## BaSc2Te4 (Pnma)
r²SCAN+rVV10 with HSE06 band edges results
p type limit above valence band: -0.74 eV
n type limit below conduction band: -0.58 eV